Calculated properties

Au<sub>2</sub>GeSb [R3m]
functional: PBEsol
direction-averaged ρλ: 9.892 10⁻¹⁶ Ω m²
ab-plane ρ × λ: 10.05 10⁻¹⁶ Ω m²
ρλ along the c-axis: 9.596 10⁻¹⁶ Ω m²
ν<sub>VRH</sub>: 0.442
polycrystalline P-wave velocity: 3.084 km s⁻¹
transverse sound velocity v<sub>t</sub> of the polycrystalline aggregate: 0.997 km s⁻¹

LaPdGaSn [R3m]
functional: PBEsol
direction-averaged ρλ: 16.19 10⁻¹⁶ Ω m²
ab-plane ρ × λ: 14.23 10⁻¹⁶ Ω m²
ρλ along the c-axis: 22.37 10⁻¹⁶ Ω m²
ν<sub>VRH</sub>: 0.314
polycrystalline P-wave velocity: 4.067 km s⁻¹
transverse sound velocity v<sub>t</sub> of the polycrystalline aggregate: 2.118 km s⁻¹